Crystal & Space group & System & Functional & Remark & Result & experimental value \\
\hline
Bi$_2$MgS$_4$ & R$\bar{3}$m & - & HSE06+D3 & - & formation enthalpy -0.74 eV per atom & - \\
CeMnSi2 & Cmcm & - & r2SCAN & - & elastic modulus c$_{11}$ 157 GPa; elastic modulus c$_{12}$ 44.5 GPa; elastic modulus c$_{13}$ 39.4 GPa; elastic modulus c$_{22}$ 168 GPa; elastic modulus c$_{23}$ 55.3 GPa; elastic modulus c$_{33}$ 161 GPa & - \\
Sr$_4$Hf$_{0.286}$Ti$_{2.714}$O$_{10}$ & I4/mmm & random alloy & r2SCAN & - & mixing energy 2.9 meV atom⁻¹; interaction parameter Ω 0.189 eV per shared site; calculated density 5.28 g/cc; unit-cell volume increase over the Vegard value 0.1 % & - \\
Li$_2$CdThTe$_4$ & P2/m & - & PBEsol & - & lowest zone-center optical phonon frequency (negative if imaginary) 24.58 cm^-1 & - \\
Bi$_2$ScO$_4$I & P4/mmm & - & r²SCAN shifted to the HSE06 gap & - & refractive index at 589 nm (E ⊥ c) 2.62; n$_c$(589 nm) 2.60 & - \\
TbTe3 & Cmcm & - & r²SCAN+rVV10 & metallic, and in good metals electrons carry most of the heat & B/G 1.85; longitudinal sound velocity 3.27 km/s; sound velocity v$_T$ (shear mode) 1.83 km/s; average speed of sound 2.04 km/s; θ$_{Debye}$ 195 K; minimum lattice contribution to the thermal conductivity 0.40 W m⁻¹ K⁻¹ & Debye temperature 180 K (approximate value) \\
IrPSe & Pca2$_1$ & temp. 300 K & r2SCAN & - & lattice thermal conductivity κ$_L$ in the a direction 34 W m⁻¹ K⁻¹; LTC along the b-axis 27 W m⁻¹ K⁻¹; c-axis phonon thermal conductivity k$_{ph}$ 35 W m⁻¹ K⁻¹ & - \\
Ga2TeSe2 & I41md & (101) surface & r2SCAN & may be polar & surface energy 0.47 J/m² & - \\
P63/mmc InSe(0001) on P21/c Ba3As14(010) & - & - & r²SCAN+rVV10 & - & ideal work of separation 0.160 J/m²; shortest interatomic distance across the interface 3.26 angstrom; interface dipole 0.0662 eV & - \\
Zr$_3$Pd$_4$Zn$_4$ & Immm & - & r2SCAN & - & ε$_2$^inter(0.5 eV) 83; ε$_2$^inter(0.75 eV) 59; ε$_2$^inter(1 eV) 43; ε$_2$^inter(1.25 eV) 33; ε$_2$^inter(1.5 eV) 26; ε$_2$^inter(2 eV) 18 & - \\
CoGaAlO$_4$ & P4$_1$22 & temp. 300 K & r²SCAN+U & - & cubic anharmonic force as a percentage of the harmonic force at classical thermal displacements 14; % of heat-carrying phonon scattering from 4ph processes 2; coherence contribution to lattice thermal conductivity in percent 3 & - \\
Fr$_2$DyAgCl$_6$ & Fm$\bar{3}$m & - & r²SCAN+rVV10 & - & EFG V$_{zz}$ (Fr) 0.00 ×10²¹ V/m²; EFG V$_{zz}$ (Ag) 0.00 ×10²¹ V/m²; EFG V$_{zz}$ (Dy) 0.00 ×10²¹ V/m²; EFG V$_{zz}$ (Cl) 5.72 ×10²¹ V/m²; electric field gradient asymmetry η at the chlorine nucleus 0.00; Cl quadrupolar coupling constant C$_Q$ (absolute value) 11.3 MHz & - \\
Ca$_2$Mn(AsO$_4$)$_2$·2H$_2$O & P2$_1$/c & - & r²SCAN+U shifted to the HSE06 gap & - & refractive index at 589 nm at 3° to the c axis 1.73; refractive index along the b axis at 589 nm 1.73; refractive index at 589 nm for light polarized almost perpendicular to the bc plane 1.75 & refractive index 1.711 (brandtite, at 589 nm) \\
Ga$_2$SbSe$_4$ & P4/nnc & substitutional chlorine impurity at the selenium site (Cl$_{Se}$) & HSE06 & - & (1-/1+) CTL above the VBM 1.86 eV; (1-/1+) CTL below the CBM 0.62 eV & - \\
Ce$_2$PtP$_2$O & C2/m & - & r2SCAN & - & maximum ρλ over the transport axes 116 ×10⁻¹⁶ Ω m² & - \\
monoclinic Sb$_2$AsS$_2$ (20$\bar{1}$)/trigonal BaMg$_2$As$_2$ (0001) heterojunction & - & - & r²SCAN+rVV10 with HSE06 band edges & - & VBO (Sb$_2$AsS$_2$ − BaMg$_2$As$_2$) 0.149 eV; CBO (Sb$_2$AsS$_2$ − BaMg$_2$As$_2$) -0.818 eV & - \\